Computed values

AuGe2S2 (space group C2/m)
functional: r2SCAN+rVV10
ρλ product along the least favorable axis: 161 ×10⁻¹⁶ Ω m²

Zr2TiNiPd3As4 (space group Pm)
functional: DFT-r2SCAN
ρλ product along the least favorable axis: 315 ×10⁻¹⁶ Ω m²

LiSrSnN (space group I4mm)
functional: DFT-r2SCAN
ρλ product along the least favorable axis: 157 ×10⁻¹⁶ Ω m²

CsRbTlBi (space group Imm2)
functional: r2SCAN+rVV10
ρλ product along the least favorable axis: 868 ×10⁻¹⁶ Ω m²

Ni3C (nickel carbide) (space group P6322)
functional: DFT-r2SCAN
ρλ product along the least favorable axis: 11.1 ×10⁻¹⁶ Ω m²

Y2IrGe2 (space group C2/m)
functional: DFT-r2SCAN
ρλ product along the least favorable axis: 34.7 ×10⁻¹⁶ Ω m²

La8P4Se3 (space group C2/m)
functional: r2SCAN+rVV10
ρλ product along the least favorable axis: 31.4 ×10⁻¹⁶ Ω m²

La2Pt4SnGe3 (space group P-4m2)
functional: DFT-r2SCAN
ρλ product along the least favorable axis: 28.7 ×10⁻¹⁶ Ω m²